{"formula": "Zr3Fe2Co", "sg": "P4/mmm", "xc": "DFT (r2SCAN)", "shortest Zr–Fe bond length [Å]": 2.75, "shortest Zr–Co bond length [Å]": 2.79}
{"formula": "K3NaMg2F9", "sg": "P-3m1", "xc": "hybrid DFT (HSE06)", "calculated band gap in one spin channel [eV]": 9.59}
{"formula": "Sn4PbGeSi2", "sg": "Cm", "case": "+3% biaxial strain in the (001) plane, other dimensions held", "xc": "HSEsol", "average DOS within approximately ±0.2 eV of the Fermi level [states/eV per atom]": 0.044, "ΔE vs. the undeformed cell [meV per atom]": 19.62, "mean in-plane stress σ∥ (positive = tensile) [GPa]": 3.382}
{"formula": "BaCuIn2Sn", "sg": "I4mm", "xc": "DFT (r2SCAN)", "spectral reflectance R(λ) at 450 nm [%]": 62, "spectral reflectance R(λ) at 550 nm [%]": 57, "spectral reflectance R(λ) at 633 nm [%]": 58, "spectral reflectance R(λ) at 650 nm [%]": 57}
{"formula": "MnAu6Al2", "sg": "C2/m", "xc": "DFT (r2SCAN)", "plasma energy [eV]": 4.63, "vF,rms [×10⁵ m/s]": 7.47, "figure of merit ρ0λ [×10⁻¹⁶ Ω m²]": 18.4, "lowest plasma frequency ωp [eV]": 2.89, "ħω_p (max) [eV]": 5.91, "resistivity–mean free path product along the best axis [×10⁻¹⁶ Ω m²]": 11.7}
{"formula": "CoMoN2", "sg": "P63mc", "xc": "DFT-PBEsol", "ΔEf [eV/atom]": -0.2}
{"formula": "Hf2RuGa3", "sg": "P63/mmc", "xc": "DFT (r2SCAN)", "5d orbital population per Hf atom (occupied states)": 3.0, "centre of gravity of the occupied Hf 5d states with respect to the Fermi energy [eV]": -2.37, "4d orbital population per Ru atom (occupied states)": 7.3, "centre of gravity of the occupied Ru 4d states with respect to the Fermi energy [eV]": -2.78, "4s orbital population per Ga atom (occupied states)": 0.9, "centre of gravity of the occupied Ga 4s states with respect to the Fermi energy [eV]": -7.66}
{"formula": "skutterudite IrSb3", "case": "electron transport", "xc": "HSE06 + spin-orbit coupling", "thermoelectric power (TEP) at 600 K with doping of 1e+18 per cubic centimetre [μV/K]": -562, "thermoelectric power (TEP) at 600 K with doping of 1e+19 per cubic centimetre [μV/K]": -372, "thermoelectric power (TEP) at 600 K with doping of 1e+20 per cubic centimetre [μV/K]": -225, "thermoelectric power (TEP) at 600 K with doping of 1e+21 per cubic centimetre [μV/K]": -122}
{"formula": "MgCdS2", "sg": "Cm", "xc": "DFT (r2SCAN)", "average LO phonon energy [meV]": 41}
{"formula": "InCl2", "sg": "Pnna", "xc": "r2SCAN+rVV10", "formation energy relative to the convex hull [meV per atom]": 54, "cohesive energy per atom [eV/atom]": 3.02, "D_calc [g/cm³]": 3.41, "observed": "InCl2 (orthorhombic): density 3.64 g/cm³"}
{"formula": "Li3AuZn", "sg": "C2/c", "xc": "PET-OMat-S (machine-learned potential)", "ΔEf [eV/atom]": -0.4}
{"formula": "InBiO4", "sg": "Cmmm", "case": "+1.5% (001) biaxial strain, out-of-plane dimension fixed", "xc": "r2SCAN+D3(BJ)", "ΔE vs. the undeformed cell [meV per atom]": 5.963, "mean in-plane stress σ∥ (positive = tensile) [GPa]": 4.620}